Computed values

DFT-r2SCAN run on Co3 Fe1 Ga2 in P4/mmm, tetragonal, (001) surface plane, terminated by Co over Fe and, on the other side, terminated by Ga over Co and Ga finished: mean surface energy = 2.33 J/m², mean tensile surface stress averaged over directions = 2.5 N/m
DFT-HSE06 run on Ge1 Li1 S2 in P-1, triclinic finished: computed least direct gap = 3.02 eV, computed band gap with spin-orbit coupling = 3.02 eV, density = 2.76 g/cm³, energy above competing phases = 37 meV/atom